First-principles data

Compound, Space group, Method, Theoretical E_g (direct) [eV]
InGa2P2As, "I-4m2, No. 119", GW (G0W0 from r²SCAN), 1.683